First-principles data

Within r²SCAN+U, orthorhombic LiPbCoO4 (space group Imma) is found to have a unit cell volume (Z = 4) of 324.5 Å³.
Within GGA-PBEsol, tetragonal TaPd6In (space group P4/mmm) is found to have a unit cell volume of 122.1 Å³ and a number of atoms in the cell of 8.
trigonal KLi2Be3P3 (space group P-31m) was studied in r²SCAN+rVV10, where its unit cell volume (36 atoms) equals 583.6 Å³ and its volume per atom equals 16.21 Å³.
orthorhombic HfNbSb (space group Pmmn) was studied in r²SCAN, where its unit cell volume (6 atoms) equals 123.4 Å³ and its volume per atom equals 20.56 Å³.
Within GGA-PBEsol, simple cubic germanium is found to have a unit cell volume (1 atom) of 18.95 Å³ and a volume per atom of 18.95 Å³.
hexagonal PtSSe (space group P63mc) was studied in SCAN+rVV10, where its unit cell volume equals 122.2 Å³ and its number of atoms in the cell equals 6.
Within OFR2, tetragonal AlGeTaO6 (space group P42nm) is found to have a unit cell volume (18 atoms) of 180.3 Å³.
Na2PtCuAl4Ge2 (space group I4/mmm) was studied in GGA-PBEsol, where its unit cell volume (Z = 2) equals 357.4 Å³ and its volume per atom equals 17.87 Å³.
Within GGA-PBEsol, trigonal Ba3La6CoIr2 (space group P-31m) is found to have a unit cell volume (Z = 1) of 440.5 Å³.
orthorhombic Ga3AsS3 (space group Pmn21) was studied in r²SCAN+rVV10, where its unit cell volume equals 302.1 Å³, its number of atoms in the cell equals 14 and its volume per atom equals 21.58 Å³.
Within PBE+U, orthorhombic Gd3Pd4As4 (space group Pmmm) is found to have a unit cell volume of 221.4 Å³ and a number of atoms in the cell of 11.
Within r²SCAN+D3(BJ)-ATM, tetragonal MgCdSe2 (space group I-42d) is found to have a unit cell volume of 434.5 Å³ and a number of atoms in the cell of 16.